Computed values

Cr2Se3 (P-31c) by DFT-PBEsol → net moment 6.00 μB/formula unit
Ba4ZrTi3(BO3)8 (R-3c) by r2SCAN+rVV10 → net moment 0.00 μB/formula unit
BaMg3N4Ti (Cm) by r2SCANh → net moment 0.00 μB/formula unit
AgF3Pb (R3c) by r2SCAN+rVV10 → net moment 0.00 μB/formula unit
Cr4Sb4TeZn (P3m1) by DFT-r2SCAN → net moment 0.08 μB/formula unit
Co2Fe3Ni (P4/mmm) by DFT-PBEsol → net moment 12.56 μB/formula unit
K2TlCuCl6 (I4/m) by r2SCAN+rVV10 → net moment 0.09 μB/formula unit
BBaFO3Zn (P-6) by DFT-PBEsol → net moment 0.00 μB/formula unit